crystal  space group  method  result
tetragonal manganese silicide Mn₅Si₃  I4/mcm, No. 140  r2SCAN meta-GGA  11 component of the elastic stiffness tensor in Voigt notation 250 GPa; 12 component of the elastic stiffness tensor in Voigt notation 84.4 GPa; 13 component of the elastic stiffness tensor in Voigt notation 43.9 GPa; 33 component of the elastic stiffness tensor in Voigt notation 232 GPa; 44 component of the elastic stiffness tensor in Voigt notation 42.5 GPa; 66 component of the elastic stiffness tensor in Voigt notation 121 GPa
monoclinic magnesium zirconium telluride MgZr₄Te₈  C2/m, No. 12  r²SCAN+rVV10  46 component of the elastic stiffness tensor in Voigt notation -5.2 GPa
orthorhombic intermetallic Ca₂NiRh₂  Immm, No. 71  r2SCAN meta-GGA  11 component of the elastic stiffness tensor in Voigt notation 160 GPa; 12 component of the elastic stiffness tensor in Voigt notation 102 GPa; 13 component of the elastic stiffness tensor in Voigt notation 32.4 GPa; 22 component of the elastic stiffness tensor in Voigt notation 192 GPa; 23 component of the elastic stiffness tensor in Voigt notation 48.5 GPa; 33 component of the elastic stiffness tensor in Voigt notation 131 GPa
cubic titanium nickel carbide Ti₄Ni₂C  Fd3̄m, No. 227  r2SCAN meta-GGA  11 component of the elastic stiffness tensor in Voigt notation 311 GPa; 12 component of the elastic stiffness tensor in Voigt notation 120 GPa; 44 component of the elastic stiffness tensor in Voigt notation 87.1 GPa
CsCl-type GdAl  Pm-3m  r2SCAN meta-GGA  11 component of the elastic stiffness tensor in Voigt notation 79.8 GPa; 12 component of the elastic stiffness tensor in Voigt notation 53.9 GPa; 44 component of the elastic stiffness tensor in Voigt notation 66.3 GPa
trigonal intermetallic LaMgPt₂Zn₂  P3̄m1, No. 164  r2SCAN meta-GGA  11 component of the elastic stiffness tensor in Voigt notation 173 GPa; 12 component of the elastic stiffness tensor in Voigt notation 108 GPa; 13 component of the elastic stiffness tensor in Voigt notation 61.1 GPa; 33 component of the elastic stiffness tensor in Voigt notation 139 GPa; 44 component of the elastic stiffness tensor in Voigt notation 31.6 GPa; 14 component of the elastic stiffness tensor in Voigt notation 0.4 GPa
triclinic palladium indium phosphide Pd₃InP  P1, No. 1  r2SCAN meta-GGA  11 component of the elastic stiffness tensor in Voigt notation 218 GPa; 12 component of the elastic stiffness tensor in Voigt notation 78.9 GPa; 13 component of the elastic stiffness tensor in Voigt notation 92.0 GPa; 22 component of the elastic stiffness tensor in Voigt notation 122 GPa; 23 component of the elastic stiffness tensor in Voigt notation 98.0 GPa; 33 component of the elastic stiffness tensor in Voigt notation 163 GPa
cubic intermetallic LaMgAgZn  F4̄3m, No. 216  r2SCAN meta-GGA  11 component of the elastic stiffness tensor in Voigt notation 87.1 GPa; 12 component of the elastic stiffness tensor in Voigt notation 44.4 GPa; 44 component of the elastic stiffness tensor in Voigt notation 19.9 GPa
monoclinic lanthanum gold telluride La₃AuTe₂  C2/m, No. 12  r²SCAN+rVV10  46 component of the elastic stiffness tensor in Voigt notation 9.7 GPa
monoclinic PS  P2₁/c, No. 14  r²SCAN+rVV10  44 component of the elastic stiffness tensor in Voigt notation 6.2 GPa; 55 component of the elastic stiffness tensor in Voigt notation 4.1 GPa; 66 component of the elastic stiffness tensor in Voigt notation 3.8 GPa; 15 component of the elastic stiffness tensor in Voigt notation 1.1 GPa; 25 component of the elastic stiffness tensor in Voigt notation 0.1 GPa; 35 component of the elastic stiffness tensor in Voigt notation -0.8 GPa
tetragonal intermetallic HfTiCu₄Al₂  P4/mmm, No. 123  r2SCAN meta-GGA  11 component of the elastic stiffness tensor in Voigt notation 256 GPa; 12 component of the elastic stiffness tensor in Voigt notation 62.2 GPa; 13 component of the elastic stiffness tensor in Voigt notation 125 GPa; 33 component of the elastic stiffness tensor in Voigt notation 198 GPa; 44 component of the elastic stiffness tensor in Voigt notation 95.5 GPa; 66 component of the elastic stiffness tensor in Voigt notation 34.5 GPa
tetragonal intermetallic Hf₄ZrFe₅  P4/mmm, No. 123  r2SCAN meta-GGA  11 component of the elastic stiffness tensor in Voigt notation 279 GPa; 12 component of the elastic stiffness tensor in Voigt notation 82.6 GPa; 13 component of the elastic stiffness tensor in Voigt notation 75.6 GPa; 33 component of the elastic stiffness tensor in Voigt notation 321 GPa; 44 component of the elastic stiffness tensor in Voigt notation 62.5 GPa; 66 component of the elastic stiffness tensor in Voigt notation 67.9 GPa